DFT results

crystal & symmetry & case & observed & method & calculated band-gap energy [eV] \\
\hline
L12 Ni3Mn & - & - & band gap 0 eV (ordered fcc, metallic, no gap) & r2SCAN & 0.00 \\
SnGa4Ba4Se12 & P-421c & after r2SCAN+rVV10 structural relaxation & band gap 2.16 eV (tetragonal) & G0W0@r2SCAN, plus r2SCAN's shift by spin-orbit coupling & 2.79 \\
TcBa2Se4 & I4/mmm & biaxially strained by +2.4% in the (100) plane, cell otherwise fixed & - & r2SCAN & 0.00 \\
SnIn6Ba2 & P-3m1 & - & - & SG4 & 0.00 \\
ZnRhRuTi (110) surface & P4mm & 4.3 Å slab & - & r2SCAN+SOC & 0.00 \\
InIr2Y6 & Immm & - & - & r2SCAN & 0.00 \\
PaAgTlTe3 & Cmcm & - & - & r2SCAN+rVV10 & 0.73 \\
NiSb4Te7 & P-3m1 & at 6 GPa & - & r2SCAN+rVV10 & 0.00 \\
PdKCsH2 & I4mm & - & - & HSE06 & 1.75 \\
PdClF2 & P1 & - & - & HSE06 & 1.53 \\
olivine-type Mg2GeS4 & - & - & - & HSE06 & 3.48 \\
AuO2F6 & P-1 & at a pressure of 2 GPa & - & HSE06+D3(BJ) & 2.16 \\